Simulation summary

Crystal	Space group	Theory	Remark	Result
AgZr2	I4/mmm	GGA-PBEsol	-	conventional cell volume (6 atoms) 123.3 Å³
cubic platinum diselenide	Fd3̄m	r²SCAN	-	conventional cell volume (Z = 16) 1147 Å³
tetragonal manganese distannide	I4/mcm	HSE06+D3	-	conventional cell volume 247.7 Å³; number of atoms in the cell 12
orthorhombic B₄Mn₃	Immm	PBE0	-	conventional cell volume 122.9 Å³; number of atoms in the cell 14
hexagonal AsHfPSc	P6₃/mmc	r2SCAN+rVV10	-	conventional cell volume 304.5 Å³; number of formula units Z 4
spinel zinc thiochromite	-	r2SCAN+rVV10	-	conventional cell volume (Z = 8) 990.1 Å³
Zr3CoAu5Al3	Imm2	HSEsol+SOC	-	conventional cell volume (Z = 2) 402.9 Å³; volume per atom 16.79 Å³
tetragonal AgAl₇	P4/mmm	PET-OMAD-S (machine-learned potential)	-	conventional cell volume (Z = 1) 130.2 Å³; volume per atom 16.28 Å³
cubic manganese monosilicide	Pm3̄m	revTPSS	-	conventional cell volume (Z = 1) 21.07 Å³
3C-SiC	F-43m	MACE-MPA-0+D3(BJ) (machine-learned potential)	-	conventional cell volume 82.66 Å³; number of atoms in the cell 8
monoclinic H₄N₂SZn	P2₁	GGA-PBEsol	-	conventional cell volume (Z = 2) 159.9 Å³
Ba2ZrHfO6	P4/mmm	MACE-MPA-0+D3(BJ) (machine-learned potential)	-	conventional cell volume 149.1 Å³; number of formula units Z 1
orthorhombic sulfur	Pbam	DFT-LDA	-	conventional cell volume (4 atoms) 75.30 Å³
orthorhombic Mg₄SnTe₅	Imm2	r²SCAN	-	conventional cell volume (20 atoms) 716.6 Å³
TaVBC	Cmcm	GGA-PBEsol	-	conventional cell volume 160.5 Å³; number of atoms in the cell 16
hexagonal NaPZn	P6̄m2	MACE-MPA-0+D3(BJ) (machine-learned potential)	-	conventional cell volume 59.59 Å³; number of atoms in the cell 3; volume per atom 19.86 Å³
In2PAs	P-4m2	GGA-PBEsol	-	conventional cell volume 106.7 Å³; number of formula units Z 1; volume per atom 26.66 Å³
rhombohedral thallium tin triiodide	R3̄	GGA-PBEsol	-	conventional cell volume (hexagonal axes) 1307 Å³; number of formula units Z 6
pseudobrookite-type magnesium dititanate	-	r2SCAN, at 300 K with vibrations	-	conventional cell volume (Z = 4) 367.4 Å³; volume per atom 11.48 Å³
tetragonal LaRhSi	P4/nmm	HSE	doubtful: it relaxed to a cell whose proportions differ from the given one's by over 8%	conventional cell volume 132.3 Å³; number of formula units Z 2
tetragonal GeIn₂P₄Zn	I4̄2m	GGA-PBEsol	-	conventional cell volume (Z = 2) 358.6 Å³
tetragonal Al₄CoIr₂Ni	I4mm	SevenNet-l3i5 (machine-learned potential)	doubtful: it relaxed to a cell whose proportions differ from the given one's by over 8%	conventional cell volume (Z = 2) 207.8 Å³
monoclinic CFe₂Hf₂Si₂	C2/m	r²SCAN	-	conventional cell volume 185.4 Å³; number of formula units Z 2; volume per atom 13.24 Å³
orthorhombic zirconium titanate	Pca2₁	HSE	-	conventional cell volume (24 atoms) 259.7 Å³